Computed values

rhombohedral HfZrInC in R3m, no. 160 by r2SCAN meta-GGA => R at λ = 450 nm 43 %, R at λ = 550 nm 44 %, R at λ = 633 nm 46 %, R at λ = 650 nm 47 %
Y2TiPt9 in P4/mmm by r2SCAN meta-GGA => R at λ = 450 nm 63 %, R at λ = 550 nm 59 %, R at λ = 633 nm 58 %, R at λ = 650 nm 58 %